Computed values

When CaO₆ (calcium oxide) [I4₁/amd] is calculated with r²SCAN, the total magnetic moment is 0.00 μB per formula unit.

When LiMn₃O₆ (lithium manganese oxide) [Cm] is calculated with r²SCAN (remark: other calculations of this phase find no net moment), the net magnetic moment is 10.0 μB/formula unit.

When HoTaF8 [Cccm] is calculated with r²SCAN (remark: 4f moments left out), the total magnetic moment per formula unit is 0.00 μB.

When AlNbO4 [P-421m] is calculated with r²SCAN, the total spin moment is 0.00 μB/formula unit.

We ran DFT-LDA on TiNiAl₂ intermetallic [I4/mmm] and found that its total spin moment per formula unit is 0.00 μB.

When Ca₃La₂O₁₂Te₂ [P2₁/c] is calculated with r²SCAN, the net moment per formula unit is 0.00 μB.

When Co₁₅Mo₃Nb₂Pt₃Ta [P1] is calculated with GGA-PBEsol (remark: another spin order may be lower), the magnetic moment per formula unit is 5.33 μB.

When Na₂PbNp₃S₈ (sodium lead neptunium sulfide) [R3m] is calculated with r2SCAN+rVV10, the net magnetic moment is 0.00 μB/formula unit.

We ran PBEsol+SOC on Zr₂FeRh intermetallic [P4/mmm] (remark: other calculations of this phase find no net moment) and found that its M_tot is 0.79 μB per formula unit.

When Cl₆O₂S₂ [P-1] is calculated with r2SCAN+D4, the magnetic moment is 0.00 μB/formula unit.

We ran r²SCAN on VFe2 [I4/mmm] and found that its total spin moment per formula unit is 3.39 μB.

When Rb₂TlVF₆ (rubidium thallium vanadium fluoride) [P-1] is calculated with PBE+U (remark: another spin order may be lower), the magnetic moment is 2.0 μB per formula unit.

We ran r2SCAN+rVV10 on In₃PTe₃ [R3m] and found that its total spin moment is 0.00 μB/formula unit.

When Cu4O(AsO4)2 [Pnma] is calculated with r²SCAN, the net magnetic moment is 0.00 μB per formula unit.

We ran r²SCAN on LiV2Os [F-43m] and found that its net magnetic moment is 1.59 μB per formula unit.

We ran r2SCAN+rVV10 on Br₂ClCsHg [P4/mmm] and found that its magnetic moment is 0.00 μB/formula unit.